Calculations on Al on Mg's site in MgBeS2 (I-42d) with r2SCAN with HSE06 band edges (remark: further charges may be stable) yield a unpaired electrons (charge +1) of 0.00 and a unpaired electrons (charge 0) of 1. Calculations on BaIn2O4 (R-3m) with SCAN+rVV10 (remark: doubtful: it includes the strain energy of another functional's geometry) yield an energy of formation of -2.1 eV per atom. Calculations on Ca4P6N12S (I-43m) (at 300 K) with DFT-r2SCAN yield a frequency below which heat is carried in 100 nm grains (50%) of 144 cm-1 and a frequency below which heat is carried in 100 nm grains (90%) of 500 cm-1. Calculations on MnAl5 (P-62m) with PBEsol+DMFT at 600 K with a fixed double counting yield a magnetic ions' share of the states at the poorer edge of the gap by DMFT, taken as 0 if there is no gap or a wide band sets it of 0.00 %. With DFT (LDA), we obtain for Be5Pd (F-43m) a density of states within about 0.2 eV of the Fermi level of 0.134 states/eV per atom. With rMS-RPBEl, we obtain for InAl2N3 (P-3m1) (+1% uniaxial strain along [1-100]) a volume of 10 Å³ per atom. With DFT-r2SCAN, we obtain for IrZn3 (Pmmn) an elastic constant (C44) of 23.8 GPa, an elastic constant (C55) of 52.8 GPa and an elastic constant (C66) of 37.5 GPa. With SevenNet-0 (machine-learned potential), we obtain for NiTiSb2O8 (Cmmm) a lowest optical phonon at the zone centre (negative if imaginary) of 124.9 cm⁻¹. With DFT-r2SCAN, we obtain for Zr3Mn2Al6 (Pmmn) a states at the Fermi level of 0.58 per eV per atom. Calculations on In2Si2S3O3 (P1) with DFT-r2SCAN yield a density of 4.146 g/cm³, a mean distance to the nearest neighbour of 1.912 Å, a lattice constant a of 5.553 Å, a lattice constant b of 5.710 Å, a lattice constant c of 6.149 Å and a mean distance from the In site to its 3 nearest neighbours of 2.247 Å. Calculations on BaAu2Te2 (I41/amd) with r2SCAN+rVV10 yield a mean electron mass of 0.32 electron masses. Calculations on Hf2RuNiBi2 (I-42d) with LC-ωPBE yield an elastic constant C33 of 276.4 GPa, an elastic constant C44 of 82.24 GPa, a Poisson's ratio (Hill average) of 0.277, a longitudinal speed of sound in a polycrystal of 4.594 km/s, a transverse speed of sound in a polycrystal of 2.551 km/s and an elastic Debye temperature of 311.6 K.